First-principles data

When Ca$_{2}$(C$_{2}$)(CN$_{2}$) (#12) is calculated with PBEsol, the volume of the conventional unit cell is 210.3 Å³ and the number of formula units Z is 2.
We ran r2SCAN+rVV10 on demicheleite-(Br) (BiSBr) and found that its volume of the conventional unit cell (Z = 4) is 328.1 Å³.
When intermetallic MnFe$_{7}$ (#225) is calculated with HSE12s, the volume of the conventional unit cell is 439.4 Å³ and the number of formula units Z is 4.
When HoYNBr$_{3}$ (#12) is calculated with r2SCAN+rVV10, the volume of the conventional unit cell is 606.0 Å³ and the number of atoms in the cell is 24.
When intermetallic FePtPdNi (#47) is calculated with PBE, the volume of the conventional unit cell (Z = 1) is 54.59 Å³.
When Ti$_{8}$C$_{4}$O$_{3}$N (#166) is calculated with r2SCAN, the volume of the conventional unit cell (hexagonal axes, Z = 3) is 476.6 Å³.
When Tl$_{5}$Cd$_{8}$Te$_{5}$F$_{11}$ (#115) is calculated with r2SCAN+rVV10, the volume of the conventional unit cell is 654.0 Å³ and the number of atoms in the cell is 29.
We ran PBEsol on Pb$_{3}$Zn$_{4}$Te$_{7}$ (lead zinc telluride) (#8) and found that its volume of the conventional unit cell is 953.2 Å³, its number of formula units Z is 2 and its volume per atom is 34.04 Å³.
When HgRh$_{2}$NiC (mercury rhodium nickel carbide) (#123) is calculated with MACE-MPA-0 (machine-learned potential), the volume of the conventional unit cell is 65.37 Å³, the number of formula units Z is 1 and the volume per atom is 13.07 Å³.
When intermetallic ScInGaAl (#47) is calculated with r2SCAN, the volume of the conventional unit cell (4 atoms) is 75.26 Å³.
We ran PET-OMat-S (machine-learned potential) on ScAlN$_{2}$ (scandium aluminum nitride) (#156) and found that its volume of the conventional unit cell is 50.37 Å³, its number of formula units Z is 1 and its volume per atom is 12.59 Å³.
We ran PBEsol on Co3Cu2 (P-3m1) and found that its volume of the conventional unit cell (10 atoms) is 107.2 Å³.
We ran r2SCAN on PtB (platinum boride) (#63) and found that its volume of the conventional unit cell is 86.48 Å³, its number of atoms in the cell is 8 and its volume per atom is 10.81 Å³.
When CaLa$_{2}$Se$_{3}$ (calcium lanthanum selenide) (#164) is calculated with HSE06, the volume of the conventional unit cell (6 atoms) is 165.5 Å³.
We ran revTPSS on InGaAlP$_{3}$ (indium gallium aluminum phosphide) (#156) and found that its volume of the conventional unit cell (6 atoms) is 133.1 Å³.
When Ca$_{3}$BSbO$_{3}$ (#194) is calculated with PBEsol, the volume of the conventional unit cell is 285.8 Å³, the number of atoms in the cell is 16 and the volume per atom is 17.87 Å³.
We ran PBE on MgOs$_{2}$Si$_{2}$ (magnesium osmium silicide) (#139) and found that its volume of the conventional unit cell (Z = 2) is 161.6 Å³ and its volume per atom is 16.16 Å³.
We ran r2SCAN+rVV10 on TaNb$_{2}$Se$_{5}$ (tantalum niobium selenide) (#63) and found that its volume of the conventional unit cell (64 atoms) is 1359 Å³.
We ran r2SCAN on orthorhombic perovskite CaTiO$_{3}$ and found that its volume of the conventional unit cell is 224.3 Å³, its number of formula units Z is 4 and its volume per atom is 11.21 Å³.
When Sc$_{2}$YAlN$_{4}$ (scandium yttrium aluminum nitride) (#156) is calculated with SCAN+rVV10, the volume of the conventional unit cell is 110.7 Å³, the number of formula units Z is 1 and the volume per atom is 13.84 Å³.
We ran BEEF-vdW on Ni3PtO8 (P-3m1) and found that its volume of the conventional unit cell (12 atoms) is 138.1 Å³.
When thortveitite-type Cd$_{2}$As$_{2}$O$_{7}$ is calculated with PBEsol, the volume of the conventional unit cell (Z = 2) is 305.4 Å³.
When intermetallic Fe$_{5}$Co$_{4}$ (#139) is calculated with r2SCAN, the volume of the conventional unit cell is 206.3 Å³, the number of atoms in the cell is 18 and the volume per atom is 11.46 Å³.
When intermetallic Eu$_{2}$Ir$_{3}$Ga$_{9}$ (#63) is calculated with r2SCAN, the volume of the conventional unit cell is 955.4 Å³ and the number of formula units Z is 4.